Simulation summary

1. orthorhombic CrF6Ra2 (Cmce): r2SCAN+U effective density of valence states at 300 K 5.9e+20 per cm³, distance to the next valence band of its spin 0.13 eV
2. monoclinic C3H14F2N2O13S2U2 (P21): r2SCAN+rVV10 effective density of valence states at 300 K 7.4e+20 per cm³, distance to the next valence band 0.00 eV
3. monoclinic AsKO5Pu (C2/c): r2SCAN meta-GGA effective density of valence states at 300 K 9.2e+20 per cm³, distance to the next valence band of its spin 0.21 eV, distance to the valence top of the other spin 1.73 eV
4. Rb4Y3USe8 (R-3m): r2SCAN+rVV10 effective density of valence states at 300 K 7.9e+19 per cm³, distance to the next valence band of its spin 0.00 eV, distance to the valence top of the other spin 2.08 eV
5. rhombohedral AgF3Ni (R-3): r2SCAN+U effective density of valence states at 300 K 4e+20 per cm³, distance to the next valence band of its spin 0.00 eV, distance to the valence top of the other spin 0.18 eV
6. K6AgF12 (R-3): r2SCAN meta-GGA effective density of valence states at 300 K 1.6e+21 per cm³, distance to the next valence band of its spin 0.00 eV, distance to the valence top of the other spin 0.98 eV
7. triclinic nickel titanium oxide (NiTiO3) (P1): r2SCAN+U effective density of valence states at 300 K 3.8e+20 per cm³, distance to the next valence band of its spin 0.19 eV, distance to the valence top of the other spin 0.04 eV
8. monoclinic AmO7Si2V (C2): r2SCAN+U effective density of valence states at 300 K 3.9e+20 per cm³, distance to the next valence band of its spin 0.29 eV, distance to the valence top of the other spin 2.34 eV
9. triclinic Li3MgNi3O8 (P1): r2SCAN+U effective density of valence states at 300 K 1.3e+20 per cm³, distance to the next valence band of its spin 0.41 eV, distance to the valence top of the other spin 0.46 eV
10. triclinic Ca2NiO6Sb (P-1): r2SCAN+U effective density of valence states at 300 K 2.3e+19 per cm³, distance to the next valence band of its spin 0.14 eV, distance to the valence top of the other spin 0.38 eV
11. triclinic C20H20Cl2CoN4O10 (P-1): r2SCAN+rVV10 effective density of valence states at 300 K 8.1e+20 per cm³, distance to the next valence band of its spin 0.03 eV, distance to the valence top of the other spin 0.39 eV
12. orthorhombic Cs3O4Rh2 (Cmcm): r2SCAN meta-GGA effective density of valence states at 300 K 5.6e+20 per cm³, distance to the next valence band of its spin 0.00 eV, distance to the valence top of the other spin 0.11 eV
13. cubic lithium pentaferrite (LiFe5O8) (P4332): r2SCAN+U effective density of valence states at 300 K 1.1e+20 per cm³, distance to the next valence band of its spin 0.00 eV, distance to the valence top of the other spin 0.35 eV
14. monoclinic MgMn4O8 (Pc): r2SCAN+U effective density of valence states at 300 K 4.3e+19 per cm³, distance to the next valence band of its spin 0.26 eV, distance to the valence top of the other spin 0.17 eV
15. Ba2La2NiW2O12 (R-3m): r2SCAN+U effective density of valence states at 300 K 3.2e+20 per cm³, distance to the next valence band of its spin 0.00 eV, distance to the valence top of the other spin 0.40 eV
16. rhombohedral AgO12Pu3Rb2 (R-3m): r2SCAN meta-GGA effective density of valence states at 300 K 1.5e+21 per cm³, distance to the next valence band of its spin 0.00 eV, distance to the valence top of the other spin 0.00 eV
17. monoclinic CrF8Hg2 (C2/m): r2SCAN+U+rVV10 effective density of valence states at 300 K 3.6e+20 per cm³, distance to the next valence band of its spin 0.08 eV, distance to the valence top of the other spin 0.27 eV
18. triclinic CsF6GeV (P1): r2SCAN+U effective density of valence states at 300 K 1.6e+21 per cm³, distance to the next valence band of its spin 0.13 eV, distance to the valence top of the other spin 1.83 eV
19. hexagonal GdN7RaSi4 (P63mc): r2SCAN meta-GGA effective density of valence states at 300 K 1.8e+20 per cm³, distance to the next valence band of its spin 0.30 eV, distance to the valence top of the other spin 0.08 eV
20. trigonal BrH2I3U2 (P3m1): r2SCAN+rVV10 effective density of valence states at 300 K 4.4e+20 per cm³, distance to the next valence band of its spin 0.08 eV, distance to the valence top of the other spin 0.00 eV